Calculated properties

compound, space group, method, result
cubic Cs2WI6, Fm-3m, r2SCAN+U+rVV10, DOS effective mass md* of the conduction band 2.4 m₀; effective density of states in the conduction band at 300 K 9.1e+19 cm⁻³; CB1–CB2 separation within the CBM spin channel 1.14 eV; hole effective mass mp* 1.1 m₀; density-of-states mass md* for holes 2.8 m₀; valence band effective density of states Nv at 300 K 1.1e+20 cm⁻³
monoclinic C3H8ClNO2, P21/c, r2SCAN+rVV10, DOS effective mass md* of the conduction band 6.6 m₀; effective density of states in the conduction band at 300 K 4.2e+20 cm⁻³; ΔE to next CB 0.00 eV; hole effective mass mp* 4.1 m₀; density-of-states mass md* for holes 5.3 m₀; valence band effective density of states Nv at 300 K 3.1e+20 cm⁻³
monoclinic YNbO4, P2/c, DFT (r2SCAN), DOS effective mass md* of the conduction band 3.6 m₀; effective density of states in the conduction band at 300 K 1.7e+20 cm⁻³; ΔE to next CB 0.16 eV; hole effective mass mp* 2.2 m₀; density-of-states mass md* for holes 2.2 m₀; valence band effective density of states Nv at 300 K 8.4e+19 cm⁻³
monoclinic CdZn2Te3, Cc, r2SCAN+rVV10, DOS effective mass md* of the conduction band 0.11 m₀; effective density of states in the conduction band at 300 K 8.9e+17 cm⁻³; ΔE to next CB 0.51 eV; hole effective mass mp* 0.54 m₀; density-of-states mass md* for holes 1.4 m₀; valence band effective density of states Nv at 300 K 4.2e+19 cm⁻³
trigonal Tl2Ni3PtS6, P-3m1, DFT (r2SCAN), DOS effective mass md* of the conduction band 1.0 m₀; effective density of states in the conduction band at 300 K 2.6e+19 cm⁻³; ΔE to next CB 0.73 eV; hole effective mass mp* 0.97 m₀; density-of-states mass md* for holes 3.0 m₀; valence band effective density of states Nv at 300 K 1.3e+20 cm⁻³
gamma-Ge3N4, Fd-3m, DFT (r2SCAN), DOS effective mass md* of the conduction band 0.88 m₀; effective density of states in the conduction band at 300 K 2.1e+19 cm⁻³; ΔE to next CB 0.00 eV; hole effective mass mp* 1.1 m₀; density-of-states mass md* for holes 9.0 m₀; valence band effective density of states Nv at 300 K 6.8e+20 cm⁻³
monoclinic Ba3Ce2ZrAs6, C2/m, r2SCAN+rVV10, DOS effective mass md* of the conduction band 1.8 m₀; effective density of states in the conduction band at 300 K 6.1e+19 cm⁻³; ΔE to next CB 0.04 eV; hole effective mass mp* 0.92 m₀; density-of-states mass md* for holes 1.6 m₀; valence band effective density of states Nv at 300 K 5.1e+19 cm⁻³
tetragonal Mg4MnSe5, I-4, r2SCAN+rVV10, DOS effective mass md* of the conduction band 0.25 m₀; effective density of states in the conduction band at 300 K 3.1e+18 cm⁻³; CB1–CB2 separation within the CBM spin channel 0.42 eV; hole effective mass mp* 2.4 m₀; density-of-states mass md* for holes 3.9 m₀; valence band effective density of states Nv at 300 K 1.9e+20 cm⁻³
monoclinic Pb5Bi17O23(PO4)5, Cm, DFT (r2SCAN), DOS effective mass md* of the conduction band 0.52 m₀; effective density of states in the conduction band at 300 K 9.5e+18 cm⁻³; ΔE to next CB 0.31 eV; hole effective mass mp* 7.6 m₀; density-of-states mass md* for holes 6.0 m₀; valence band effective density of states Nv at 300 K 3.7e+20 cm⁻³
C13H19NO3, P21, r2SCAN+rVV10, DOS effective mass md* of the conduction band 2.5 m₀; effective density of states in the conduction band at 300 K 1e+20 cm⁻³; ΔE to next CB 0.53 eV; hole effective mass mp* 11 m₀; density-of-states mass md* for holes 10 m₀; valence band effective density of states Nv at 300 K 8.1e+20 cm⁻³
hexagonal RbSnAs, P63mc, r2SCAN+rVV10, DOS effective mass md* of the conduction band 0.12 m₀; effective density of states in the conduction band at 300 K 1.1e+18 cm⁻³; ΔE to next CB 0.56 eV; hole effective mass mp* 0.37 m₀; density-of-states mass md* for holes 1.1 m₀; valence band effective density of states Nv at 300 K 2.9e+19 cm⁻³
trigonal CsYPuI6, P312, r2SCAN+rVV10, DOS effective mass md* of the conduction band 6.7 m₀; effective density of states in the conduction band at 300 K 4.4e+20 cm⁻³; CB1–CB2 separation within the CBM spin channel 0.03 eV; energy separation to the opposite-spin conduction band minimum 0.11 eV; density-of-states mass md* for holes 17 m₀; valence band effective density of states Nv at 300 K 1.7e+21 cm⁻³